Calculated properties

With r2SCAN, we obtain for La2MgCoAl intermetallic in P4/mmm, no. 123 an interband ε_2 at 0.5 eV of 73, an interband ε_2 at 0.75 eV of 60, an interband ε_2 at 1 eV of 39, an interband ε_2 at 1.25 eV of 36, an interband ε_2 at 1.5 eV of 25 and an interband ε_2 at 2 eV of 14.
Calculations on Mg2Au6ZnAl intermetallic in P-1, no. 2 with r2SCAN yield an interband ε_2 at 0.5 eV of 83, an interband ε_2 at 0.75 eV of 65, an interband ε_2 at 1 eV of 46, an interband ε_2 at 1.25 eV of 29, an interband ε_2 at 1.5 eV of 22 and an interband ε_2 at 2 eV of 15.
With r2SCAN, we obtain for the hafnium tin boride Hf2SnB in R-3m, no. 166 an interband ε_2 at 3 eV of 16 and an interband ε_2 at 5 eV of 7.2.
With r2SCAN, we obtain for TiCuZnGa intermetallic in Pmmm, no. 47 an interband ε_2 at 0.5 eV of 92, an interband ε_2 at 0.75 eV of 44, an interband ε_2 at 1 eV of 29, an interband ε_2 at 1.25 eV of 20, an interband ε_2 at 1.5 eV of 16 and an interband ε_2 at 2 eV of 12.
Calculations on LaTiSi3 in P63/mmc with r2SCAN yield an interband ε_2 at 3 eV of 18 and an interband ε_2 at 5 eV of 11.
With r2SCAN, we obtain for the scandium nickel germanide Sc5Ni4Ge6 in Immm, no. 71 an interband ε_2 at 0.5 eV of 41, an interband ε_2 at 0.75 eV of 29, an interband ε_2 at 1 eV of 23, an interband ε_2 at 1.25 eV of 22, an interband ε_2 at 1.5 eV of 22 and an interband ε_2 at 2 eV of 21.
With r2SCAN, we obtain for Zr5RuRh2 in Pbam an interband ε_2 at 3 eV of 17 and an interband ε_2 at 5 eV of 12.
With r2SCAN, we obtain for ZrFePd6 intermetallic in P4/mmm, no. 123 an interband ε_2 at 0.5 eV of 25, an interband ε_2 at 0.75 eV of 22, an interband ε_2 at 1 eV of 31, an interband ε_2 at 1.25 eV of 34, an interband ε_2 at 1.5 eV of 37 and an interband ε_2 at 2 eV of 34.
Calculations on ZrTiNi intermetallic in Pnma, no. 62 with r2SCAN yield an interband ε_2 at 3 eV of 20 and an interband ε_2 at 5 eV of 8.8.
With r2SCAN, we obtain for the yttrium nickel platinum phosphide Y2Ni3PtP4 in P-4m2, no. 115 an interband ε_2 at 0.5 eV of 42, an interband ε_2 at 0.75 eV of 32, an interband ε_2 at 1 eV of 39, an interband ε_2 at 1.25 eV of 25, an interband ε_2 at 1.5 eV of 17 and an interband ε_2 at 2 eV of 19.
With r2SCAN, we obtain for Ir3Zn4 in P63/m an interband ε_2 at 3 eV of 16 and an interband ε_2 at 5 eV of 8.4.
With r2SCAN, we obtain for the lanthanum palladium arsenide La2Pd8As in Amm2, no. 38 an interband ε_2 at 3 eV of 11 and an interband ε_2 at 5 eV of 6.6.
With r2SCAN, we obtain for Zr5Zn3 intermetallic in Cmmm, no. 65 an interband ε_2 at 0.5 eV of 77, an interband ε_2 at 0.75 eV of 58, an interband ε_2 at 1 eV of 47, an interband ε_2 at 1.25 eV of 40, an interband ε_2 at 1.5 eV of 31 and an interband ε_2 at 2 eV of 21.
Calculations on PdAu4Zn5 intermetallic in P4/mmm, no. 123 with r2SCAN yield an interband ε_2 at 3 eV of 8.6 and an interband ε_2 at 5 eV of 4.3.
Calculations on HgIBr3 in C2/m, no. 12 with r2SCAN+rVV10 yield an interband ε_2 at 3 eV of 1.8 and an interband ε_2 at 5 eV of 1.9.
With r2SCAN+rVV10, we obtain for the copper telluride CuTe2 in P-3m1, no. 164 an interband ε_2 at 0.5 eV of 60, an interband ε_2 at 0.75 eV of 56, an interband ε_2 at 1 eV of 62, an interband ε_2 at 1.25 eV of 49, an interband ε_2 at 1.5 eV of 25 and an interband ε_2 at 2 eV of 10.